formula; symmetry; lab value; method; remark; formation energy [eV per atom]
Zr8In2C3N3; P-3m1; -; r2SCAN; -; -1.26
Y6ZnTe5; C2/m; -; r2SCAN+rVV10; -; -1.41
Mg2VIr3; P4/mmm; -; r2SCAN; -; -0.47
InGa3N3Sb; P3m1; -; PBEsol; -; -0.10
NaCl-type ytterbium monoselenide; -; formation enthalpy = -443.9 kJ/mol (298 K); B3LYP; -; -2.19
ordered Zr0.5Hf0.5N; Pmma; -; WC; doubtful: it includes the strain energy of another functional's geometry; -1.87
K4CrO4; P-1; -; r2SCAN+U; -; -1.85
Pt2AgAu5; I4/mmm; -; TM; -; 0.01
Ni2AlO4; Fd-3m; -; r2SCAN; -; -1.86
Pb2MgMoO6; Pnma; -; r2SCAN+U; -; -1.97
TaRh; P4/nmm; -; r2SCAN; -; -0.45
Li3Pd4Ge; I4/mmm; -; r2SCAN; -; -0.55
ordered In0.75Ga0.25N; P-4m2; -; PET-OMat-S (machine-learned potential); -; -0.07
Mg14NiSn; Amm2; -; r2SCAN; -; 0.01
Cd4OSe3; P-43m; -; r2SCAN; -; -0.80
In3AlAs2Sb2; Cmm2; -; PET-OMAD-S (machine-learned potential); -; -0.15